Calculated properties

| formula | space group | functional | remark | result |
|---|---|---|---|---|
| monoclinic KUSe3S | P2_1/m, #11 | r2SCAN+rVV10 | - | net magnetic moment 0.00 μB per formula unit |
| tetragonal RuNiCu2 | P4/mmm, #123 | WC | another spin order may be lower | net moment m per formula unit 1.61 μB |
| Rh3PdPt12 | P4/mmm | r²SCAN | - | magnetic moment 7.87 μB/formula unit |
| monoclinic Ba4Re2O9(BO3) | Cm, #8 | r²SCAN | - | total moment μ_tot 0.00 μB per formula unit |